Computed values

* C1 In1 Nb1 Zr1 in P-3m1, No. 164: PBEsol+DMFT γ 2.620 mJ/(mol K²)
* Co2 La2 Si1 in R-3m, No. 166: r2SCAN+rVV10 energy above the hull (EAH) 100 meV atom⁻¹, atomization energy per atom 4.96 eV/atom, D(E_F) 0.67 per eV per atom, unrenormalized Sommerfeld coefficient γ_0 7.90 mJ/(mol K²), crystal density 6.26 g/cm³
* Cs2 F12 Rh1 Zn3 in R-3m, No. 166: r2SCAN energy above the hull (EAH) 29 meV atom⁻¹, atomization energy per atom 3.71 eV/atom, D(E_F) 0.27 per eV per atom, unrenormalized Sommerfeld coefficient γ_0 11.5 mJ/(mol K²), crystal density 4.57 g/cm³
* Co4GeSi in P4/mmm, on the lattice of Pt4GeSi: PBEsol+DMFT γ 68.88 mJ/(mol K²)
* Ag1 Pt2 Y2 in P4/mbm, No. 127: r2SCAN energy above the hull (EAH) 37 meV atom⁻¹, atomization energy per atom 5.54 eV/atom, D(E_F) 0.52 per eV per atom, unrenormalized Sommerfeld coefficient γ_0 6.10 mJ/(mol K²), crystal density 10.44 g/cm³, E_form (SOC) -1.011 eV/atom
* Ba1 Bi2 Pd1 Rh1 in P21/m, No. 11: r2SCAN+rVV10 energy above the hull (EAH) 0.0 meV atom⁻¹, atomization energy per atom 4.14 eV/atom, D(E_F) 0.61 per eV per atom, unrenormalized Sommerfeld coefficient γ_0 7.15 mJ/(mol K²), crystal density 10.05 g/cm³, E_form (SOC) -0.586 eV/atom
* Fe1 Nb1 P2 in Pnma, No. 62: r2SCAN energy above the hull (EAH) 80 meV atom⁻¹, atomization energy per atom 5.17 eV/atom, D(E_F) 0.45 per eV per atom, unrenormalized Sommerfeld coefficient γ_0 4.24 mJ/(mol K²), crystal density 6.27 g/cm³
* SrLaS2F in P4/nmm: r2SCAN heat capacity at 50 K and constant volume 36.0 J/(mol K), heat capacity at 100 K and constant volume 76.5 J/(mol K), heat capacity at 200 K and constant volume 107.5 J/(mol K), heat capacity at 298 K and constant volume 116.5 J/(mol K), heat capacity at 600 K and constant volume 122.5 J/(mol K), heat capacity at 1000 K and constant volume 124.0 J/(mol K)
* amorphous In19Se81: r2SCAN+rVV10 (remark: a learned potential made the glass) vibrational entropy at 300 K 5.26 k_B per atom, zero-point energy 23.5 meV atom⁻¹
* Hg1 Pd1 in P63/mmc, No. 194: PBEsol, quasi-harmonic to first order, at constant pressure, with the electrons' part, if any C_p at room temperature (PBEsol) 51.2 J/(mol K)
* theta-Al2O3: r2SCAN heat capacity at 50 K and constant volume 2.5 J/(mol K), heat capacity at 100 K and constant volume 16.5 J/(mol K), heat capacity at 200 K and constant volume 53.5 J/(mol K), heat capacity at 298 K and constant volume 78.5 J/(mol K), heat capacity at 600 K and constant volume 109.5 J/(mol K), heat capacity at 1000 K and constant volume 118.5 J/(mol K) [expt.: Al2O3 (α (corundum), R-3c): heat capacity 78.99 J/(mol K) (298 K)]
* YRu2CP in Cmcm: r2SCAN energy above the hull (EAH) 0.0 meV atom⁻¹, atomization energy per atom 6.33 eV/atom, D(E_F) 0.31 per eV per atom, unrenormalized Sommerfeld coefficient γ_0 3.60 mJ/(mol K²), crystal density 7.62 g/cm³